DFT results

H2InI5 in P1 was studied in RS-DDH, where its calculated band-gap energy equals 4.02 eV.